Computed values

Q: What does PET-OMat-S (machine-learned potential) give for CaAgAs (P63/mmc)?
A: The volume of the unit cell (6 atoms) is 137.2 Å³.

Q: What does DFT (r2SCAN) give for Sr3TlGa4Al3Ge16 (P-43n)?
A: The volume of the unit cell is 1245 Å³ and the number of formula units Z is 2.

Task: estimate the DFT (r2SCAN) result for Ti6Fe4ZnIn (I4/mmm).
Answer: volume of the unit cell 339.7 Å³ and number of formula units Z 2

Q: What does DFT (PBEsol) give for RbLiSe2 (P63/mmc)?
A: The volume of the unit cell is 222.7 Å³ and the number of formula units Z is 2.